CdZn4SeTe4 [Cm], Sb substituting for Cd, 1 in 5 by r²SCAN+D3(BJ) (remark: doubtful: it includes the strain energy of another functional's geometry) → substitution energy E_sub 2.8 eV
Ru₃RhAl₄ [P4/mmm], Sn substitutional on Al (next to 4 Rh and 4 Ru), 1 in 16 by AM05 (remark: doubtful: it includes the strain energy of another functional's geometry) → substitution energy E_sub 1.4 eV
SrAg2SnS3Se [P1], In substituting for Sn, 1 in 4 by r²SCAN → substitution energy E_sub -0.4 eV
Au₂Cu₂Sn [P4/mbm], Sb substitutional on Sn, 1 in 6 by HSE06 → substitution energy E_sub 0.3 eV
TaNi₉Zn₂ [P4/mmm], In substitutional on Zn, 1 in 8 by r²SCAN (remark: doubtful: it includes the strain energy of another functional's geometry) → substitution energy E_sub 0.3 eV
MgCd₅ZnTe₇ [R3m], Cl substitutional on Te (site 5 of 7), 1 in 21 by PBEsol → substitution energy E_sub 0.1 eV
fergusonite LaNbO₄ [C2/c], Lu substitutional on La, 1 in 4 by r²SCAN → substitution energy E_sub 0.4 eV
Ge₃S₂Se [P2₁/m], Te substitutional on S (site 2 of 2), 1 in 8 by LDA (remark: doubtful: it includes the strain energy of another functional's geometry) → substitution energy E_sub 0.9 eV
CuCoGaO₄ [Imma], Ge substitutional on Co, 1 in 4 by WC (remark: not the ground state; doubtful: it includes the strain energy of another functional's geometry) → substitution energy E_sub -1.7 eV
Hf₂S [P6₃/mmc], vanadium substitutional on Hf, 1 in 16 by PET-OMat-S (machine-learned potential) → substitution energy E_sub 1.3 eV
NbPt₃ [Pmmn], Au substitutional on Pt (site 2 of 2), 1 in 24 by PBEsol → substitution energy E_sub 0.8 eV
CuGaSn2O6 [R3], Pb substituting for Ga, 1 in 4 by LDA (remark: doubtful: it includes the strain energy of another functional's geometry) → substitution energy E_sub 2.6 eV
ordered InP₀.₃₇₅As₀.₆₂₅ [P3m1], Hg substitutional on In (site 3 of 8), 1 in 24 by r²SCAN → substitution energy E_sub 1.6 eV
Nb3Au2 [I4/mmm], La substituting for Nb (next to 5 Au and 9 Nb), 1 in 15 by HSE06 → substitution energy E_sub 1.5 eV
SnGeSi₁₀ [P3m1], C substitutional on Si (site 9 of 10), 1 in 40 by rev-vdW-DF2 (remark: doubtful: it includes the strain energy of another functional's geometry) → substitution energy E_sub 2.2 eV
YScMn₂CSi₂ [Cm], Cu substitutional on Mn (site 1 of 2), 1 in 8 by vdW-DF (remark: doubtful: it includes the strain energy of another functional's geometry) → substitution energy E_sub 1.0 eV
Ag₆ZnGa [P4/mmm], Ge substitutional on Ga, 1 in 4 by HSE06 → substitution energy E_sub 0.6 eV
Fe2O3 [R-3c], Al substituting for Fe, 1 in 16 by PBEsol (remark: doubtful: the cells may be in different spin or electronic states, so their differences needn't come from the stated change) → substitution energy E_sub -4.1 eV